Calculated properties

compound  space group  case  functional  calculated bandgap [eV]
GaPtTa  #216  +2% uniaxial strain along [110]  hybrid DFT (HSE06)  1.53
GePdSe4  #10  -  HSE06+D3(BJ)  0.00
magnesium hexafluorostannate  #149  -  hybrid DFT (HSE06)  7.60
AtCl3Mn2  #164  -  hybrid DFT (HSE06)  3.43
AmNaO2  #141  -  hybrid DFT (HSE06)  2.10
lonsdaleite germanium  -  +3% biaxial strain in the (11-20) plane  GFN1-xTB (tight binding)  0.00
ordered InP0.5Sb0.5  -  (110) slab, about 9 Å thick  DFT (PBEsol)  1.00
Br4LiNaSr  #8  -  DD-RSH-CAM  7.36
α-disodium tetraborate  -  -  B3LYP  6.57
In3Sn4Te8  C2/m  -  r2SCAN+rVV10  0.00
half-Heusler GeNiZr  #216  -  hybrid DFT (HSE06)  0.83
CrF6LiSr  #149  -  r2SCAN+U  4.21